Simulation summary

Ag3InGa2Se6 [I-4] / HSE06+D3 / cell volume 1197 Å³ / number of atoms in the cell 48
MgZnSnO4 [Imma] / PBEsol / cell volume (Z = 4) 328.6 Å³
Ac2Ca5 [I4/mmm] / r2SCAN / cell volume (Z = 2) 617.1 Å³
Al2O6PbZr [P-3m1] / r2SCAN+rVV10 / cell volume 121.2 Å³ / number of formula units Z 1
As5Ga4In [R3m] / PBE+D3(BJ) / cell volume (hexagonal axes) 737.5 Å³ / number of formula units Z 3 / volume per atom 24.58 Å³
Mg6SnZn2 [Immm] / r2SCAN / cell volume 754.2 Å³ / number of formula units Z 4 / volume per atom 20.95 Å³
AsMoP [C2/m] / PBEsol / cell volume 184.1 Å³ / number of atoms in the cell 12
BiSb3Te6 [R3m] / rev-vdW-DF2 / cell volume (hexagonal axes, 30 atoms) 999.6 Å³
W5TiNi2 [P-4m2] / PET-OMat-S (machine-learned potential) / cell volume 118.9 Å³ / number of atoms in the cell 8 / volume per atom 14.86 Å³
K3ClBr2 [P-3m1] / HSE06 / cell volume 211.6 Å³ / number of atoms in the cell 6
Cu2NiPt [Pmmm] / r2SCAN / cell volume (Z = 1) 49.24 Å³
ClNa / PBEsol / cell volume 175.1 Å³ / number of atoms in the cell 8
Ca3N2 [P-1] / r2SCAN / cell volume (40 atoms) 740.0 Å³ / volume per atom 18.50 Å³
Si3GeS8 [I-42m] / rev-vdW-DF2 / cell volume (24 atoms) 507.5 Å³
Ga3InPSb3 [P3m1] / LDA / cell volume 216.9 Å³ / number of formula units Z 1
In [P63/mmc] / PBEsol+D3(BJ) / cell volume (4 atoms) 96.50 Å³
AsGaS4 [I-4] / r2SCAN / cell volume (12 atoms) 290.9 Å³
Ca2RhAgGa [Imm2] / GAM / cell volume 238.5 Å³ / number of atoms in the cell 10
Mg3O8Sb2 [R-3m] / r2SCANh / cell volume (hexagonal axes) 461.1 Å³ / number of formula units Z 3
cubic Br3CsGe [Pm-3m] / CHGNet 0.3.0 (machine-learned potential) / cell volume 175.6 Å³ / number of formula units Z 1
Ta2WIr [Fm-3m] / OFR2 / cell volume (Z = 4) 259.6 Å³
N3TaW2 [P-6m2] / PBE / cell volume 63.38 Å³ / number of formula units Z 1
CoGaHfRu [F-43m] / PBEsol / cell volume 225.1 Å³ / number of atoms in the cell 16 / volume per atom 14.07 Å³
BiNbO6Sr2 [P4/mmm] / PBE / cell volume (Z = 1) 155.8 Å³
In4NSb3 [Pmm2] / PET-OMAD-S (machine-learned potential) / cell volume 228.2 Å³ / number of atoms in the cell 8 / volume per atom 28.53 Å³
zinc-blende HgTe / Stillinger-Weber (force field) / cell volume (8 atoms) 269.6 Å³ / volume per atom 33.70 Å³
MnN6V11 [Cm] / r2SCAN / cell volume 373.0 Å³ / number of formula units Z 2 / volume per atom 10.36 Å³
CoFe2Mn5Pd [Cm] / PET-OMat-S (machine-learned potential) / cell volume (Z = 2) 213.8 Å³
CuGaHfPd [F-43m] / PBEsol / cell volume 243.1 Å³ / number of atoms in the cell 16
AlAs5GaIn3 [R3m] / LDA / cell volume (hexagonal axes) 761.0 Å³ / number of formula units Z 3
Ba3OZn [I4/mcm] / r2SCAN / cell volume 640.8 Å³ / number of formula units Z 4
CdS3Zn2 [Imm2] / PET-OMat-S+D3(BJ) (machine-learned potential) / cell volume (Z = 2) 254.3 Å³